First-principles data

Within r2SCAN, ZnGeP<sub>2</sub>O<sub>8</sub> in C2/m, monoclinic is found to have a band gap E<sub>g</sub> neglecting spin-orbit coupling (r2SCAN) of 3.88 eV.

NbInF<sub>6</sub> in R-3m, rhombohedral was studied in r2SCAN, where its band gap E<sub>g</sub> neglecting spin-orbit coupling (r2SCAN) equals 3.13 eV.

Within r2SCAN, Y<sub>3</sub>Li<sub>4</sub>AsS<sub>8</sub> in R-3m, rhombohedral is found to have a band gap E<sub>g</sub> neglecting spin-orbit coupling (r2SCAN) of 2.24 eV.

Within r2SCAN, TaMg<sub>2</sub>Ac<sub>3</sub>O<sub>9</sub> in P-3m1, trigonal is found to have a band gap E<sub>g</sub> neglecting spin-orbit coupling (r2SCAN) of 3.98 eV.

Within r2SCAN, ivsite (Na<sub>3</sub>HS<sub>2</sub>O<sub>8</sub>) is found to have a band gap E<sub>g</sub> neglecting spin-orbit coupling (r2SCAN) of 6.02 eV.

Within r2SCAN, (C4H6O6)(C4H4N2) in P1 is found to have a band gap E<sub>g</sub> neglecting spin-orbit coupling (r2SCAN) of 3.07 eV.

CH<sub>3</sub>KN<sub>2</sub>O in Pbca, orthorhombic was studied in r2SCAN, where its band gap E<sub>g</sub> neglecting spin-orbit coupling (r2SCAN) equals 5.14 eV.

Within r2SCAN, Cs2Th(NO3)6 in P21/c is found to have a band gap E<sub>g</sub> neglecting spin-orbit coupling (r2SCAN) of 4.31 eV.

GaTlRb<sub>2</sub>F<sub>6</sub> in Fm-3m, cubic was studied in r2SCAN, where its band gap E<sub>g</sub> neglecting spin-orbit coupling (r2SCAN) equals 4.98 eV.

Within r2SCAN, MgCaSrSbP in Cmc2<sub>1</sub>, orthorhombic is found to have a band gap E<sub>g</sub> neglecting spin-orbit coupling (r2SCAN) of 1.17 eV.

Within r2SCAN, SnRa<sub>2</sub> in Fm-3m, cubic is found to have a band gap E<sub>g</sub> neglecting spin-orbit coupling (r2SCAN) of 0.19 eV.

Tl<sub>3</sub>Rb<sub>2</sub>CsCl<sub>6</sub> in C2/m, monoclinic was studied in r2SCAN, where its band gap E<sub>g</sub> neglecting spin-orbit coupling (r2SCAN) equals 3.81 eV.

Tl2CuI3 in Pnnm was studied in r2SCAN, where its band gap E<sub>g</sub> neglecting spin-orbit coupling (r2SCAN) equals 1.82 eV.

Within r2SCAN, Mg<sub>2</sub>Ba<sub>2</sub>RbF<sub>9</sub> in R3m, rhombohedral is found to have a band gap E<sub>g</sub> neglecting spin-orbit coupling (r2SCAN) of 8.25 eV.

Within r2SCAN, In<sub>3</sub>NaK<sub>2</sub>Cl<sub>6</sub> in C2/m, monoclinic is found to have a band gap E<sub>g</sub> neglecting spin-orbit coupling (r2SCAN) of 2.96 eV.

Within r2SCAN, Be<sub>2</sub>Rb<sub>4</sub>Cs<sub>2</sub>O<sub>5</sub> in C2/m, monoclinic is found to have a band gap E<sub>g</sub> neglecting spin-orbit coupling (r2SCAN) of 2.97 eV.